Calculated properties

Compound & Symmetry & Functional & Result \\
\hline
Hf$_{4}$YN$_{6}$ & Cmcm, no. 63 & r2SCAN meta-GGA & volume of the conventional unit cell (Z = 4) 545.2 Å³ \\
SnCdBeO$_{4}$ & P-42$_{1}$m, no. 113 & HSE06 hybrid DFT & volume of the conventional unit cell 177.6 Å³; number of formula units Z 2 \\